crystal & space group & case & functional & result \\
\hline
Tl$_{2}$InSnBr$_{5}$ & Cmc2$_{1}$, no. 36 & Mössbauer signal from 119Sn nuclei & r²SCAN+rVV10 & isomeric shift of Sn referred to CaSnO$_{3}$ or SnO$_{2}$ 4.19 mm/s; tin quadrupole splitting Δ 0.18 mm/s; main component V$_{zz}$ of the EFG tensor at Sn -2.15 ×10²¹ V/m²; EFG asymmetry parameter η at the Sn site 0.25 \\
Mg$_{2}$Ag$_{8}$Sn & C2/m, no. 12 & Mössbauer signal from 119Sn nuclei & r²SCAN & isomeric shift of Sn referred to CaSnO$_{3}$ or SnO$_{2}$ 2.08 mm/s; tin quadrupole splitting Δ 0.14 mm/s \\
Mg8RhSn2 & Immm & 119Sn Mössbauer spectrum & r²SCAN & isomeric shift of Sn referred to CaSnO$_{3}$ or SnO$_{2}$ 1.97 mm/s; tin quadrupole splitting Δ -0.23 mm/s; main component V$_{zz}$ of the EFG tensor at Sn 2.49 ×10²¹ V/m²; EFG asymmetry parameter η at the Sn site 0.82 \\